Calculated properties

r2SCAN run on CdSn2As2 (space group R-3m) finished: total magnetic moment per atom = 0.00 Bohr magnetons per atom
LDA run on perovskite KNiF3 (remark: in its own antiferromagnetic order) finished: total magnetic moment per atom = 0.00 Bohr magnetons per atom
r2SCAN+U+rVV10 run on KMnBrCl2 (space group P4/mmm) finished: total magnetic moment per atom = 0.00 Bohr magnetons per atom
WC run on MgMnSe2 (space group P-4m2), at 6 GPa finished: total magnetic moment per atom = 1.25 Bohr magnetons per atom
r2SCAN+rVV10 run on In(OH)3 (space group R-3) finished: total magnetic moment per atom = 0.00 Bohr magnetons per atom
PBEsol run on Pd4Au4Sb (space group I4/mmm) finished: total magnetic moment per atom = 0.00 Bohr magnetons per atom
AM05 run on CeTe3 (space group Cmcm) (remark: in its own antiferromagnetic order) finished: total magnetic moment per atom = 0.00 Bohr magnetons per atom
r2SCAN run on ordered Cs0.5Rb0.5Bi (space group P2_12_12_1) finished: total magnetic moment per atom = 0.00 Bohr magnetons per atom
HSE06+D3 run on CaC2 (space group P6_3/mmc) finished: total magnetic moment per atom = 0.00 Bohr magnetons per atom
LDA (VWN) run on EuLiTeF (space group P4/nmm) finished: total magnetic moment per atom = 1.75 Bohr magnetons per atom
HSE06 run on CoPtCuAl5, (110) thin film, about 8 Å thick, with Ni for the outermost Al finished: total magnetic moment per atom = 0.30 Bohr magnetons per atom
r2SCAN+U run on CuHgMn2O6 (space group C2/m) finished: total magnetic moment per atom = 0.00 Bohr magnetons per atom
r2SCAN run on NpCuPO (space group P4/nmm) finished: total magnetic moment per atom = 0.00 Bohr magnetons per atom
r2SCAN run on Ca3In2O6 (space group Pmc21) finished: total magnetic moment per atom = 0.00 Bohr magnetons per atom
r2SCAN+U run on Sr3Fe2O5Cl2 (space group I4/mmm) finished: total magnetic moment per atom = 0.00 Bohr magnetons per atom
r2SCAN+U run on Ni5Ge4O13 (space group C2) (remark: the magnetic order is undecided) finished: total magnetic moment per atom = 0.09 Bohr magnetons per atom